We ran DFT (PBEsol) on Ag3P11 (Cm) and found that its cell volume V is 554.5 Å³ and its number of atoms in the cell is 28.

When tetragonal LaCuSn$_{3}$ (I4mm, no. 107) is calculated with vdW-DF-cx, the cell volume V (Z = 2) is 251.4 Å³ and the volume per atom is 25.14 Å³.

When cubic InPb (Pm$\bar{3}$m, no. 221) is calculated with SCAN, the cell volume V is 57.10 Å³ and the number of formula units Z is 1.

We ran DFT (PBEsol) on CdHg3ZnTe5 (R3m) and found that its cell volume V (hexagonal axes) is 993.2 Å³, its number of formula units Z is 3 and its volume per atom is 33.11 Å³.